First-principles data

## Br (No. 139)
rVV10 results
cell volume: 58.65 Å³
number of atoms in the cell: 2

## SmTlSe2 (R-3m)
PBEsol results
cell volume (hexagonal axes, 12 atoms): 345.4 Å³

## SrGa4Ge3 (P4/mmm)
HSE06 results
cell volume: 175.9 Å³
number of formula units Z: 1
volume per atom: 21.99 Å³

## ZrSiH (Cmcm)
PBE results
cell volume (12 atoms): 148.9 Å³

## TiCoNi2 (No. 123)
r²SCAN results
cell volume (4 atoms): 45.52 Å³

## CaSc2Ni7Be2 (No. 166)
r²SCAN results
cell volume (hexagonal axes, 36 atoms): 460.1 Å³

## PdCuAsO (P4/nmm)
PBEsol results
cell volume (8 atoms): 130.0 Å³

## ZrSi2 (No. 70)
r²SCAN results
cell volume: 398.1 Å³
number of formula units Z: 8

## Ca2PtFeN (P4/mmm)
HSE06 results
cell volume (Z = 1): 91.78 Å³
volume per atom: 18.36 Å³

## Zr3PSBr3 (No. 156)
r²SCAN+rVV10 results
cell volume: 191.5 Å³
number of atoms in the cell: 8

## Sn2PtSSe5 (P3m1)
r²SCAN+rVV10 results
cell volume (9 atoms): 216.0 Å³

## CrCo2Ir2ZnGa2 (No. 99)
BEEF-vdW results
cell volume: 104.5 Å³
number of formula units Z: 1
volume per atom: 13.06 Å³

## ScMo2Al4 (I4/mmm)
WC results
cell volume: 228.6 Å³
number of formula units Z: 2

## CdGa4Sb4S (R3m)
vdW-DF2 results
cell volume (hexagonal axes): 962.3 Å³
number of atoms in the cell: 30
volume per atom: 32.08 Å³

## VCu3O6 (Cmc21)
HSE06 results
cell volume (40 atoms): 518.2 Å³

## Ti4GeN2O (Amm2)
r²SCAN results
cell volume (16 atoms): 180.4 Å³

## PbHg2Zn3Se6 (Pmm2)
PBEsol results
cell volume (Z = 1): 321.6 Å³

## Zn3SiSe2F6 (No. 164)
rev-vdW-DF2 results
cell volume: 201.7 Å³
number of formula units Z: 1

## Pd9InSb2 (P-3m1)
rev-vdW-DF2 results
cell volume (12 atoms): 194.2 Å³

## cubic TiS2
MS-PBEl results
cell volume: 974.1 Å³
number of formula units Z: 16
volume per atom: 20.29 Å³

## Rb2PtTe2 (No. 71)
PBE results
cell volume: 364.1 Å³
number of formula units Z: 2

## K2O (No. 62)
PET-MAD-S 1.6 (machine-learned potential) results
cell volume: 239.6 Å³
number of formula units Z: 4

## Cu2InAlTe4 (I-4)
PBEsol results
cell volume: 453.8 Å³
number of formula units Z: 2
volume per atom: 28.36 Å³

## TaRuAgNi (No. 47)
MACE-MPA-0 (machine-learned potential) results
cell volume (Z = 1): 58.70 Å³